Simulation summary

[r²SCAN+rVV10 with dielectric-dependent hybrid r²SCAN band edges] I-42d ZnSnP2(100)/P-4m2 Ga2AsP(001) [zincblende (100)] heterointerface, coincidence cell 4 (remark: not checked against measurements): valence offset (film less substrate) = -0.13 eV, conduction offset (film less substrate) = -0.19 eV